Computed values

## 12H-Ba6Na2O17Ru2V2
DFT-r2SCAN results
minimum V–O interatomic distance: 1.69 Å
minimum Ru–O interatomic distance: 1.88 Å
minimum Na–O interatomic distance: 2.26 Å
minimum Ba–O interatomic distance: 2.62 Å

## C18H14BrN3O2S (P-1, triclinic)
r2SCAN+rVV10 results
minimum C–Br interatomic distance: 1.91 Å

## Sc8Ru2Ga intermetallic (Imm2, orthorhombic)
DFT-r2SCAN results
minimum Sc–Ru interatomic distance: 2.58 Å
minimum Sc–Ga interatomic distance: 2.72 Å

## Y3Ni8Pt (R3m)
DFT-r2SCAN results
minimum Ni–Ni interatomic distance: 2.44 Å
minimum Ni–Pt interatomic distance: 2.76 Å
minimum Y–Ni interatomic distance: 2.76 Å